According to rVV10, ZrSn$_2$S$_4$Se$_2$ (P3m1, No. 156) (-3% uniaxial strain parallel to [11-20]) has a softest optical mode frequency at q = 0 (negative if unstable) of 20.63 cm^-1.
According to rVV10, 4Hb-tantalum disulfide ((0001) biaxial strain, ε = -1%) has a softest optical mode frequency at q = 0 (negative if unstable) of 18.70 cm^-1.
According to LC-ωPBE, BaSrBiVO$_6$ (R3, No. 146) has a softest optical mode frequency at q = 0 (negative if unstable) of 97.94 cm^-1.
According to PBEsol, CaLaCu4 (Imm2) (on the lattice of CaLaAu4) has a softest optical mode frequency at q = 0 (negative if unstable) of -27.08 cm^-1.
According to PET-OMAD-S (machine-learned potential), LuO$_2$ (P-1, No. 2) (in the YO$_2$ lattice) has a softest optical mode frequency at q = 0 (negative if unstable) of -33.85 cm^-1.
According to rVV10, Al4S4TeSe (Cm) (-4.5% biaxial strain in the (100) plane) has a softest optical mode frequency at q = 0 (negative if unstable) of 35.76 cm^-1.
According to r2SCAN, ordered Hg$_{0.6}$Zn$_{0.4}$Te (I-4m2, No. 119) (+2.4% uniaxial strain parallel to [001]) has a softest optical mode frequency at q = 0 (negative if unstable) of 16.15 cm^-1.
At the r2SCAN level, K$_5$H$_4$Cl (Immm, No. 71) (in the Rb$_5$H$_4$Cl lattice) shows a softest optical mode frequency at q = 0 (negative if unstable) of 35.57 cm^-1, an average high-frequency dielectric constant of 2.398 and a n$_∞$ (orientational average) of 1.548.
According to r2SCAN, Ag$_2$ZrCl$_6$ (R-3, No. 148) has a softest optical mode frequency at q = 0 (negative if unstable) of 32.11 cm^-1, an average high-frequency dielectric constant of 3.809, a n$_∞$ (orientational average) of 1.952 and an extraordinary minus ordinary refractive index of 0.039.
At the optB88-vdW level, Mg2SiSe4 (Fd-3m) shows a softest optical mode frequency at q = 0 (negative if unstable) of 47.79 cm^-1.
At the r2SCAN+D3(BJ) level, TiPt$_2$S$_3$Se$_3$ (Cm, No. 8) ((001) biaxial strain, ε = -0.75%) shows a softest optical mode frequency at q = 0 (negative if unstable) of 37.81 cm^-1.
According to MACE-MPA-0 (machine-learned potential), Hf3RuN4 (Cmmm) has a softest optical mode frequency at q = 0 (negative if unstable) of -124.4 cm^-1.
At the PBEsol level, Mo$_2$CSi (Pmm2, No. 25) shows a softest optical mode frequency at q = 0 (negative if unstable) of 134.2 cm^-1, an electron-phonon coupling strength λ of 0.514 and an electron mean free path λ (300 K) of 4.958 nm.
According to r2SCAN, LaRhF6 (R-3) (on the lattice of YRhF6) has a softest optical mode frequency at q = 0 (negative if unstable) of 104.8 cm^-1, an average high-frequency dielectric constant of 2.735, a n$_∞$ (orientational average) of 1.654 and an extraordinary minus ordinary refractive index of 0.024.
At the r2SCAN level, L12 TaRh3 (Pm-3m) shows a softest optical mode frequency at q = 0 (negative if unstable) of 125.5 cm^-1.
According to HSE06, ordered Si$_{0.5}$Sn$_{0.5}$ (P6$_3$mc, No. 186) has a softest optical mode frequency at q = 0 (negative if unstable) of 30.92 cm^-1.